DFT results

lead iron tantalate (Pmm2) was studied in mBEEF (remark: not the ground state), where its total magnetic moment equals 5.00 μB/formula unit.